DFT results

MgPtTe (F-43m) by PBEsol -> lowest optical phonon at the zone centre (negative if imaginary) 99.21 cm⁻¹, electron-phonon coupling constant λ 0.200, electrons' mean free path at 300 K 13.31 nm
amorphous ZrO2, Br on O's site, mean over sites, Fermi level at the valence band's top, against solid Br2 and O2 molecules by r²SCAN (remark: the same calculation in HSE06 failed its lab check; a learned potential made the glass) -> formation energy (charge +1) 1.40 eV, formation energy (charge 0) 5.05 eV, formation energy (charge -1) 8.71 eV
Zr3Zn2 intermetallic (#136) by r²SCAN -> field gradient Vzz (Zn) 1.32 ×10²¹ V/m², field gradient's asymmetry (Zn) 0.05, quadrupole coupling size (Zn) 3.89 MHz, highest NQR line (Zn) 1.17 MHz
CaCoN (P42/mmc), at 600 K by r²SCAN -> lattice thermal conductivity 10 W/(m K), isotopically pure lattice thermal conductivity 11 W/(m K), lattice thermal conductivity in 100 nm grains 8.6 W/(m K), lattice thermal diffusivity 4.0 mm²/s, isochoric heat capacity 2.62 MJ/(m³ K), heat capacity weighted anharmonic linewidth percent of frequency 2.4
CaTiS3 (calcium titanium sulfide) (#62), hole carriers by HSE06+SOC -> Seebeck coefficient at 600 K (doping 1e+18 per cm³) 516 μV/K, Seebeck coefficient at 600 K (doping 1e+19 per cm³) 324 μV/K, Seebeck coefficient at 600 K (doping 1e+20 per cm³) 169 μV/K, Seebeck coefficient at 600 K (doping 1e+21 per cm³) 83 μV/K
CuInW2O8 (copper indium tungsten oxide) (#15) by r²SCAN -> bulk modulus 137 GPa
YNiAu4 (F-43m), on the lattice of YPdAu4 by PBEsol+DMFT -> largest lasting moment of a d shell in the paramagnet 0.696 μB, largest instantaneous moment of a d shell 1.014 μB
olivine-type Mg2GeS4, Mg(Ge) defect by r2SCAN with HSE06 band edges (remark: further charges may be stable) -> zero phonon line (electron capture at charge +2) 1.94 eV
RhSi3P3 (#1) by r²SCAN -> electrons per atom (filled shells, Rh 4d) 8.3, band centre from the valence band top (filled shells, Rh 4d) -3.38 eV, electrons per atom (filled shells, Si 3p) 2.7, band centre from the valence band top (filled shells, Si 3p) -3.89 eV, electrons per atom (filled shells, P 3p) 3.4, band centre from the valence band top (filled shells, P 3p) -4.70 eV
Lu6Mn23 intermetallic (#225) by r²SCAN -> site moments (Lu) 0.12 μB
ZrNi5Al4 intermetallic (#123), neutral V(Ni) defect (site 3 of 3), calculated in a cell of 40 atoms by LDA -> density of states within about 0.4 eV of the Fermi level 0.567 states/eV per atom
GdTi0.75Al0.25O3 (#62), chemically disordered alloy by r2SCAN+U -> formation energy -3.57 eV per atom
BiSbO3 (#58), hole carriers by r2SCAN+SOC -> highest power factor over relaxation time (300 K) 25 ×10¹⁰ W/(m K² s), highest power factor over relaxation time (600 K) 48 ×10¹⁰ W/(m K² s), highest power factor over relaxation time (900 K) 55 ×10¹⁰ W/(m K² s)
Zn4TlSb3O12 (#146) by r²SCAN -> field gradient Vzz (Tl) 7.80 ×10²¹ V/m², field gradient's asymmetry (Tl) 0.00, field gradient Vzz (Sb) -5.02 ×10²¹ V/m², field gradient's asymmetry (Sb) 0.76, quadrupole coupling size (Sb) 65.9 MHz, highest NQR line (Sb) 18.1 MHz
Mn2La3Sb3O14 (#166), (10-14) facet, terminated by a half layer of O, with La2Sb2O6 beneath, from the bulk band edges by r2SCAN+U -> surface electron affinity 3.98 eV
Ti3TaN4 (titanium tantalum nitride) (#221) by r²SCAN -> mean linear thermal expansion (1000 K) 9.5 ppm/K, mean linear thermal expansion (1300 K) 9.7 ppm/K